First-principles data

Calculations on enargite-type Cu3SbS4 with RPBE yield an adsorption energy of O by RPBE of 2.07 eV, an adsorption energy of OH by RPBE of 1.04 eV and an adsorption energy of O less that of OH by RPBE of 1.02 eV. With RPBE, we obtain for a Zr5CuSb3(10-10) slab (space group P6_3/mcm, #193) (slab: large) an adsorption energy of O by RPBE of -2.53 eV.